With r2SCAN meta-GGA, we obtain for Fe8 Ta1 Zr3 [R3m] a shear elastic modulus of 91 GPa and an elastic modulus (E) of 226 GPa. Calculations on Gd4 O12 Zr3 [P-1] (for T = 600 K) with r2SCAN meta-GGA yield a size of cubic forces relative to harmonic forces in per cent for classical thermal motion of 20, a 100 × τ_4ph⁻¹/τ_total⁻¹ for heat-carrying modes of 7 and a percentage of lattice thermal conductivity from wave-like tunnelling of 22. With r2SCAN meta-GGA, we obtain for RbTl(BF4)2 [R-3m] a formation energy of -3.03 eV/atom. Calculations on Bi2 K8 Se1 [Immm] with r2SCAN+rVV10 shifted to the HSE06 gap yield a RI at 589 nm (along a) of 3.00, an index of refraction for b-polarized light (589 nm) of 2.88 and an index of refraction along c at a wavelength of 589 nm of 2.93.